First-principles data

formula	space group	method	remark	result	lab value
Zn4Ti3Ge3O16	R32	r²SCAN	-	density 5.11 g/cc; E_compound − E_competing phases 16 meV atom⁻¹; crystal binding energy relative to isolated atoms 5.25 eV/atom	-
amorphous Mo64Nb36	-	r²SCAN	a learned potential made the glass	density 9.27 g/cc	-
Na2ZnSe2	Ibam	r²SCAN+rVV10	-	density 3.87 g/cc; E_compound − E_competing phases 8 meV atom⁻¹; crystal binding energy relative to isolated atoms 2.97 eV/atom	-
Li2O2	Pnnm	r²SCAN	-	density 2.15 g/cc; E_compound − E_competing phases 34 meV atom⁻¹; crystal binding energy relative to isolated atoms 3.70 eV/atom	Li2O2 (P63/mmc): density 2.3 g/cm³
non-crystalline Si–Te–Se (29 at.% Si, 31 at.% Te and 40 at.% Se)	-	r²SCAN+rVV10	a learned potential made the glass	density 3.821 g/cc; modulus of elasticity in tension 12.334 GPa; average coordination number 2.593; average bond length 2.408 Å; E_form -0.225 eV/atom	-
ZnCdSn2O6	R3	HSE	-	density 7.181 g/cc; mean NN distance 2.055 Å; lattice parameter a 5.390 Å; lattice parameter c 14.10 Å; average distance d_avg from Cd to the 3 nearest atoms 2.165 Å; average distance d_avg from Zn to the 3 nearest atoms 2.055 Å	-
ScLu2AlO6	C2/m	HSE	-	density 7.718 g/cc; mean NN distance 1.978 Å; lattice parameter a 9.295 Å; cell length b 5.374 Å; lattice parameter c 5.324 Å; conventional unit-cell parameter β 123.1 °	-
amorphous Co50Fe26B24	-	r²SCAN	a learned potential made the glass	density 7.893 g/cc; average coordination number 12.08; average bond length 2.405 Å; E_form -0.001 eV/atom	-
TaNbGe	Fmmm	r²SCAN	-	density 11.36 g/cc; mean NN distance 2.663 Å; lattice parameter a 5.280 Å; cell length b 8.749 Å; lattice parameter c 8.773 Å; ⟨d⟩ from the Ge site to its 10 NNs 2.668 Å	-
C6H10Cl4N4Pd	P-1	HSE06+D3	-	density 2.005 g/cc; mean NN distance 1.273 Å; lattice parameter a 7.110 Å; cell length b 7.140 Å; lattice parameter c 7.229 Å; ⟨d⟩ from the Pd site to its 4 NNs 2.304 Å	-
Pd3Te2	R32	LDA	-	density 9.42 g/cc; E_compound − E_competing phases -37 meV atom⁻¹; electronic density of states at the Fermi level N(E_F) 0.32 per eV per atom	Pd3Te2 (Rh3Te2 type, Cmcm): density 9.87 g/cm³ (X-ray density, X-ray diffraction)
CuSn2Sb3	I-4m2	r²SCAN+rVV10	-	density 5.84 g/cc; E_compound − E_competing phases 98 meV atom⁻¹; crystal binding energy relative to isolated atoms 3.15 eV/atom; electronic density of states at the Fermi level N(E_F) 0.12 per eV per atom	-
TiW	P4/nmm	r²SCAN	-	density 11.7 g/cc	-
amorphous Ta59Al18Zr18Ba5 oxide	-	r²SCAN+rVV10	a learned potential made the glass	density 6.60 g/cc	-
CuPtO2	Pmna	r²SCAN+U	-	density 10.21 g/cc	-
Ba2Pd4Sn3Ge	P-4m2	r²SCAN	-	density 7.88 g/cc	-